Calculated properties

| formula | space group | functional | result |
|---|---|---|---|
| rhombohedral VGaSc2O6 | R3 | r2SCAN+U | rms thermal displacement of O atoms parallel to c at 298 K 0.079 Å; square root of the mean-square displacement (MSD) of O along an axis normal to c at 298 K 0.072 Å |
| LiLa2HO3 | Immm | r2SCAN | root-mean-square displacement of lithium atoms along a at 298 K 0.086 Å; square root of the b-axis mean-square displacement of Li at 298 K 0.078 Å; rms thermal displacement of Li atoms parallel to c at 298 K 0.200 Å; root-mean-square displacement of lanthanum atoms along a at 298 K 0.069 Å; square root of the b-axis mean-square displacement of La at 298 K 0.075 Å; rms thermal displacement of La atoms parallel to c at 298 K 0.062 Å |
| orthorhombic K2O2 | Cmce | r2SCAN | root-mean-square displacement of potassium atoms along a at 298 K 0.125 Å; square root of the b-axis mean-square displacement of K at 298 K 0.123 Å; rms thermal displacement of K atoms parallel to c at 298 K 0.129 Å; root-mean-square displacement of oxygen atoms along a at 298 K 0.130 Å; square root of the b-axis mean-square displacement of O at 298 K 0.114 Å; rms thermal displacement of O atoms parallel to c at 298 K 0.119 Å |
| trigonal Ti2Al2BaO8 | P-3 | r2SCAN | rms thermal displacement of Ba atoms parallel to c at 298 K 0.100 Å; square root of the mean-square displacement (MSD) of Ba along an axis normal to c at 298 K 0.120 Å; rms thermal displacement of Al atoms parallel to c at 298 K 0.092 Å; square root of the mean-square displacement (MSD) of Al along an axis normal to c at 298 K 0.087 Å; rms thermal displacement of Ti atoms parallel to c at 298 K 0.089 Å; square root of the mean-square displacement (MSD) of Ti along an axis normal to c at 298 K 0.085 Å |
| monoclinic RhLi4SbO6 | C2 | r2SCAN | root-mean-square displacement of lithium atoms along a at 298 K 0.139 Å; square root of the b-axis mean-square displacement of Li at 298 K 0.131 Å; rms thermal displacement of Li atoms parallel to c at 298 K 0.127 Å; root-mean-square displacement of rhodium atoms along a at 298 K 0.053 Å; square root of the b-axis mean-square displacement of Rh at 298 K 0.055 Å; rms thermal displacement of Rh atoms parallel to c at 298 K 0.061 Å |
| GdCrO3 | Pnma | r2SCAN+U | root-mean-square displacement of oxygen atoms along a at 298 K 0.072 Å; square root of the b-axis mean-square displacement of O at 298 K 0.072 Å; rms thermal displacement of O atoms parallel to c at 298 K 0.071 Å |
| Ag2ScAlTe4 | I-4 | r2SCAN+rVV10 | rms thermal displacement of Te atoms parallel to c at 298 K 0.158 Å; square root of the mean-square displacement (MSD) of Te along an axis normal to c at 298 K 0.150 Å |
| orthorhombic Y3SbO7 | Cmcm | r2SCAN | root-mean-square displacement of yttrium atoms along a at 298 K 0.086 Å; square root of the b-axis mean-square displacement of Y at 298 K 0.066 Å; rms thermal displacement of Y atoms parallel to c at 298 K 0.064 Å; root-mean-square displacement of antimony atoms along a at 298 K 0.053 Å; square root of the b-axis mean-square displacement of Sb at 298 K 0.049 Å; rms thermal displacement of Sb atoms parallel to c at 298 K 0.047 Å |
| monoclinic ZnAgPO4 | P2_1/c | r2SCAN | root-mean-square displacement of silver atoms along a at 298 K 0.149 Å; square root of the b-axis mean-square displacement of Ag at 298 K 0.144 Å; rms thermal displacement of Ag atoms parallel to c at 298 K 0.137 Å; root-mean-square displacement of zinc atoms along a at 298 K 0.109 Å; square root of the b-axis mean-square displacement of Zn at 298 K 0.101 Å; rms thermal displacement of Zn atoms parallel to c at 298 K 0.102 Å |
| trigonal BiSiTe3 | P-31m | r2SCAN+rVV10 | rms thermal displacement of Bi atoms parallel to c at 298 K 0.161 Å; square root of the mean-square displacement (MSD) of Bi along an axis normal to c at 298 K 0.122 Å; rms thermal displacement of Si atoms parallel to c at 298 K 0.131 Å; square root of the mean-square displacement (MSD) of Si along an axis normal to c at 298 K 0.116 Å; rms thermal displacement of Te atoms parallel to c at 298 K 0.136 Å; square root of the mean-square displacement (MSD) of Te along an axis normal to c at 298 K 0.126 Å |
| orthorhombic Ni3CuO4 | Cmmm | r2SCAN+U | root-mean-square displacement of oxygen atoms along a at 298 K 0.069 Å; square root of the b-axis mean-square displacement of O at 298 K 0.079 Å; rms thermal displacement of O atoms parallel to c at 298 K 0.069 Å |
| KIn(TeO3)2 | Pnma | r2SCAN | root-mean-square displacement of tellurium atoms along a at 298 K 0.088 Å; square root of the b-axis mean-square displacement of Te at 298 K 0.087 Å; rms thermal displacement of Te atoms parallel to c at 298 K 0.104 Å; root-mean-square displacement of oxygen atoms along a at 298 K 0.120 Å; square root of the b-axis mean-square displacement of O at 298 K 0.112 Å; rms thermal displacement of O atoms parallel to c at 298 K 0.132 Å |